Simulation summary

| formula | space group | functional | result |
|---|---|---|---|
| LiCaAl2 | R-3m, rhombohedral | r²SCAN | unit cell volume (hexagonal axes) 742.3 Å³; number of formula units Z 9 |
| PrLuSe3 | Cmcm | r2SCAN+rVV10 | unit cell volume (20 atoms) 519.8 Å³; volume per atom 25.99 Å³ |
| YNiI | P-3m1, trigonal | r2SCAN+rVV10 | unit cell volume 158.5 Å³; number of formula units Z 2 |
| K3LiPa3Se8 | R-3m, rhombohedral | r2SCAN+rVV10 | unit cell volume (hexagonal axes, Z = 3) 1389 Å³ |
| WCrAlC | P63mc, hexagonal | r²SCAN | unit cell volume (Z = 2) 96.93 Å³ |
| Hf2Au | I4/mmm, tetragonal | optB86b-vdW | unit cell volume 120.4 Å³; number of atoms in the cell 6 |
| LiMgCdInTe4 | I-4, tetragonal | HSE | unit cell volume 544.8 Å³; number of formula units Z 2 |
| Sr3PbO4 | Amm2, orthorhombic | r2SCAN+rVV10 | unit cell volume (16 atoms) 274.8 Å³; volume per atom 17.17 Å³ |
| Tl3In2Cl2Br3 | Cm, monoclinic | CHGNet 0.3.0 (machine-learned potential) | unit cell volume (Z = 2) 725.6 Å³ |
| LaAu2GaO4 | C2/m, monoclinic | HSE | unit cell volume (Z = 2) 250.2 Å³ |
| CaLu2O4 | Fd-3m, cubic | r²SCAN | unit cell volume 837.2 Å³; number of atoms in the cell 56 |
| MgV2O6 | P-1, triclinic | r2SCAN+U | unit cell volume (18 atoms) 320.4 Å³; volume per atom 17.80 Å³ |
| Ba2AsCl | Fd-3m | r2SCAN+rVV10 | unit cell volume (Z = 16) 2312 Å³ |
| HgZnSeTe | R3m, rhombohedral | SevenNet-l3i5 (machine-learned potential) | unit cell volume (hexagonal axes) 362.7 Å³; number of formula units Z 3 |
| ThOS | P4/nmm, tetragonal | SevenNet-l3i5 (machine-learned potential) | unit cell volume (6 atoms) 107.6 Å³ |
| BiS | P-3m1, trigonal | r2SCAN+rVV10 | unit cell volume (12 atoms) 331.3 Å³ |
| PtIrGe | F-43m, cubic | GGA-PBEsol | unit cell volume (Z = 4) 190.6 Å³; volume per atom 15.88 Å³ |
| BaPb3Cu4Te8 | I4mm, tetragonal | r²SCAN | unit cell volume 956.3 Å³; number of formula units Z 2 |
| LaYBi2 | R-3m, rhombohedral | r2SCAN+SOC | unit cell volume (hexagonal axes, Z = 3) 408.0 Å³ |
| Nb2Zr4B3C | C2, monoclinic | r2SCAN+SOC | unit cell volume 314.7 Å³; number of atoms in the cell 20 |
| CoCrS2Br2 | P21/m, monoclinic | rev-vdW-DF2 | unit cell volume (Z = 2) 249.2 Å³; volume per atom 20.77 Å³ |
| Na3LiZr2O6 | C2/m | r²SCAN | unit cell volume 286.1 Å³; number of formula units Z 2; volume per atom 11.92 Å³ |
| W5Ge3 | I4/mcm, tetragonal | r²SCAN | unit cell volume 484.7 Å³; number of atoms in the cell 32 |
| CdO | Fm-3m | GGA-PBE | unit cell volume 109.4 Å³; number of atoms in the cell 8 |